Calculated properties

KGdBeF6 in P2_1/m by r2SCAN meta-GGA -> energy above hull 0.0 meV/atom, cohesive energy 5.40 eV/atom, density 4.37 g/cm³
C18H14ClN3O3 in P-1 by r2SCAN+rVV10 -> energy above hull 249 meV/atom, cohesive energy 5.19 eV/atom, density 1.55 g/cm³
La2(CN2)NBr in Cmmm by r2SCAN meta-GGA -> energy above hull 0.0 meV/atom, cohesive energy 5.97 eV/atom, density 5.20 g/cm³
CoIrBi6 in C2/m by r2SCAN+rVV10 -> energy above hull 65 meV/atom, cohesive energy 3.44 eV/atom, states at Fermi level 0.04 per eV per atom, density 11.45 g/cm³, formation energy with spin-orbit coupling 0.099 eV/atom
ordered CaI0.5Cl1.5 in C2/m by r2SCAN+rVV10 -> energy above hull 38 meV/atom, cohesive energy 4.17 eV/atom, density 2.79 g/cm³, formation energy with spin-orbit coupling -2.525 eV/atom
Cs3Ho3PuS8 in R-3m by r2SCAN+rVV10 (remark: 4f levels left out) -> energy above hull 7 meV/atom, density 5.15 g/cm³, net moment without 4f moments 4 μB per formula unit
PdGaCrO6 in P4_2nm by r2SCAN meta-GGA -> energy above hull 70 meV/atom, cohesive energy 4.46 eV/atom, density 6.03 g/cm³
Cs3Li2NpBr9 in P-3m1 by r2SCAN+U -> energy above hull 17 meV/atom, density 4.32 g/cm³
seleninyl difluoride in P2_1 by r2SCAN+rVV10 -> energy above hull 78 meV/atom, cohesive energy 3.22 eV/atom, density 4.08 g/cm³
La4N2S3 in C2/c by r2SCAN meta-GGA -> energy above hull 0.0 meV/atom, cohesive energy 6.01 eV/atom, density 5.28 g/cm³
Na2Ba2BiSb in P-6m2 by r2SCAN+rVV10 -> energy above hull 41 meV/atom, cohesive energy 2.99 eV/atom, density 5.12 g/cm³, formation energy with spin-orbit coupling -0.971 eV/atom
C20H20CuF6N4P in I-4 by r2SCAN+rVV10 -> energy above hull 195 meV/atom, cohesive energy 4.90 eV/atom, density 1.72 g/cm³